Computed values

## AgCu₄F₈ (C2/m, #12)
r2SCAN results
energy above hull (E_hull): 128 meV/atom
cohesive energy (E_coh): 3.52 eV/atom
total DOS at the Fermi energy: 0.86 per eV per atom
bare Sommerfeld coefficient: 26.4 mJ/(mol K²)
density: 4.45 g/cm³

## Ag₃Au₂Zn₄ (C2/m, #12)
r2SCAN results
energy above hull (E_hull): 13 meV/atom
cohesive energy (E_coh): 2.50 eV/atom
total DOS at the Fermi energy: 0.25 per eV per atom
bare Sommerfeld coefficient: 5.31 mJ/(mol K²)
density: 11.48 g/cm³
formation energy with SOC: -0.133 eV/atom

## CoMg₂Sc₂ (0 0 1) (I4/mmm, #139), thickness t = 10.0 Å
PBEsol+DMFT results
Sommerfeld coefficient: 9.585 mJ/(mol K²)

## CsCl-type RbI (Pm-3m)
r²SCAN+rVV10, harmonic results
edge wavenumber ratio ν_high/ν_low for the first gap in the r2SCAN lattice vibration spectrum (1 in the absence of a gap): 1
r2SCAN zero-point vibrational energy: 11.3 meV/atom
r2SCAN phonon entropy S_ph(298 K): 113.4 J/(mol K)
observed: RbI (Fm-3m): standard entropy 118.11 J/(mol K) (298 K)

## a-In₂O₃-WO₃-Al₂O₃-SiO₂ (26.4 mol% WO₃, 18.6 mol% SiO₂ and 11.6 mol% Al₂O₃, balance In₂O₃)
r²SCAN+rVV10 results
remark: a learned potential made the glass
lattice vibrational entropy at room temperature: 2.43 k_B per atom
ZPVE: 73.6 meV/atom

## Ca₂Cu₃Ga₄Ni (P4̄m2, #115)
r2SCAN results
energy above hull (E_hull): 36 meV/atom
cohesive energy (E_coh): 3.55 eV/atom
total DOS at the Fermi energy: 0.45 per eV per atom
bare Sommerfeld coefficient: 10.7 mJ/(mol K²)
density: 5.89 g/cm³

## AlCa₆Pd₂ (Immm, #71)
r2SCAN results
energy above hull (E_hull): 31 meV/atom
cohesive energy (E_coh): 3.12 eV/atom
total DOS at the Fermi energy: 0.56 per eV per atom
bare Sommerfeld coefficient: 11.88 mJ/(mol K²)
density: 3.05 g/cm³

## MgSc₂S₄ (magnesium scandium sulfide) (C2/m, #12)
a learned potential, harmonic, on a structure that the potential relaxed and DFT didn't results
ω_upper/ω_lower of the lowest phonon gap (MLIP, 1 if none): 1
vibrational zero-point energy calculated with a machine learning force field: 44.0 meV/atom
MLIP vibrational entropy S_vib at 298 K: 173.6 J/(mol K)

## AuPt₄Zn₅ (P4/mmm, #123)
r2SCAN results
energy above hull (E_hull): 4 meV/atom
cohesive energy (E_coh): 3.90 eV/atom
total DOS at the Fermi energy: 0.22 per eV per atom
bare Sommerfeld coefficient: 5.2 mJ/(mol K²)
density: 14.97 g/cm³
formation energy with SOC: -0.523 eV/atom

## Al₂Fe₂IrRuTi₂ (P4̄m2, #115)
r2SCAN results
energy above hull (E_hull): 37 meV/atom
cohesive energy (E_coh): 5.58 eV/atom
total DOS at the Fermi energy: 0.35 per eV per atom
bare Sommerfeld coefficient: 6.64 mJ/(mol K²)
density: 8.71 g/cm³
formation energy with SOC: -0.660 eV/atom

## RhPt2Zn3 (P4/mmm)
r2SCAN results
energy above hull (E_hull): 22 meV/atom
cohesive energy (E_coh): 4.11 eV/atom
total DOS at the Fermi energy: 0.20 per eV per atom
bare Sommerfeld coefficient: 2.88 mJ/(mol K²)
density: 13.83 g/cm³
formation energy with SOC: -0.553 eV/atom

## Au₃Mg₄Sn (R3̄m, #166)
r2SCAN results
energy above hull (E_hull): 73 meV/atom
cohesive energy (E_coh): 3.00 eV/atom
total DOS at the Fermi energy: 0.28 per eV per atom
bare Sommerfeld coefficient: 5.28 mJ/(mol K²)
density: 8.93 g/cm³
formation energy with SOC: -0.456 eV/atom